ZrRh3B2 in P6/mmm by DFT-r2SCAN => volumetric mass density 9.28 g/cc, energy relative to competing phases 85 meV atom⁻¹, crystal binding energy relative to isolated atoms 6.41 eV atom⁻¹, D(EF) 0.38 per eV per atom
IrTe₂Br in No. 63 by optB86b-vdW => volumetric mass density 7.89 g/cc, energy relative to competing phases 80 meV atom⁻¹
rubidium barium uranium oxide (Rb₂Ba₂U₂O₉) in No. 5 by DFT-r2SCAN => volumetric mass density 6.52 g/cc, energy relative to competing phases 45 meV atom⁻¹, crystal binding energy relative to isolated atoms 5.88 eV atom⁻¹
barium vanadium antimonide (Ba₂VSb₂) in No. 72 by r²SCAN+rVV10 => volumetric mass density 5.25 g/cc, crystal binding energy relative to isolated atoms 3.89 eV atom⁻¹, D(EF) 0.597 per eV per atom
barium hafnium titanium oxide (Ba₂HfTiO₆) in No. 38 by DFT-r2SCAN => volumetric mass density 7.13 g/cc, energy relative to competing phases 3 meV atom⁻¹, crystal binding energy relative to isolated atoms 6.74 eV atom⁻¹
tantalum molybdenum nitride (TaMoN₂) in No. 194 by DFT-r2SCAN => volumetric mass density 12.17 g/cc, crystal binding energy relative to isolated atoms 6.69 eV atom⁻¹, D(EF) 0.25 per eV per atom
LuOF in R-3m by r²SCAN+D4 => volumetric mass density 8.50 g/cc, energy relative to competing phases 124 meV atom⁻¹
Zr-Al compound Zr₂Al in No. 141 by DFT-r2SCAN => volumetric mass density 5.67 g/cc, energy relative to competing phases 64 meV atom⁻¹, crystal binding energy relative to isolated atoms 5.33 eV atom⁻¹, D(EF) 0.99 per eV per atom; vs lab value: Zr2Al (phase not stated): density = 5.654 g/cm³ (X-ray density)